Calculated properties

r2SCANh gives Sc2MoO6 [P42/mnm] a conventional cell volume of 208.6 Å³ and a number of atoms in the cell of 18.

r2SCAN+rVV10 gives RbKO [Pnma] a conventional cell volume (12 atoms) of 248.5 Å³ and a volume per atom of 20.71 Å³.

PET-MAD-S 1.6 (machine-learned potential) gives Nb [#166] a conventional cell volume (hexagonal axes, 3 atoms) of 54.66 Å³.

RPBE+D3 predicts that Ga-I has a conventional cell volume (8 atoms) of 161.0 Å³.

r2SCAN+rVV10 predicts that MoIn₁₅Se₁₆S₈ [#8] has a conventional cell volume of 2583 Å³ and a number of atoms in the cell of 80.

DFT-PBEsol gives NbCsO₃ [#99] a conventional cell volume (Z = 1) of 88.23 Å³ and a volume per atom of 17.65 Å³.

DFT-r2SCAN predicts that FeScGe₂ [#55] has a conventional cell volume of 753.6 Å³ and a number of formula units Z of 12.

PET-OMat-S (machine-learned potential) predicts that AlNiSc [#189] has a conventional cell volume of 143.0 Å³, a number of atoms in the cell of 9 and a volume per atom of 15.89 Å³.

DFT-PBEsol predicts that Ca₄NPSe [#63] has a conventional cell volume (28 atoms) of 620.5 Å³.

PBE+D3(BJ) gives beta-GaSe a conventional cell volume (8 atoms) of 196.3 Å³.

r2SCAN+rVV10 gives Fe₂SnI₆ [#12] a conventional cell volume (Z = 2) of 629.8 Å³.

vdW-DF2 gives VTi₄N₅ [#71] a conventional cell volume of 200.8 Å³ and a number of atoms in the cell of 20.

rVV10 predicts that Ga₂NiS₄ [#12] has a conventional cell volume of 281.7 Å³, a number of formula units Z of 2 and a volume per atom of 20.12 Å³.

SCAN+rVV10 gives AgKF₆ [#166] a conventional cell volume (hexagonal axes) of 336.0 Å³ and a number of atoms in the cell of 24.

EAM (force field) predicts that CuNi₈Co₄ [#12] has a conventional cell volume (26 atoms) of 287.1 Å³.

DFT-HSE06 gives ordered Cd₀.₂₅Zn₀.₇₅Te₀.₂₅Se₀.₇₅ [#6] a conventional cell volume (8 atoms) of 207.4 Å³ and a volume per atom of 25.93 Å³.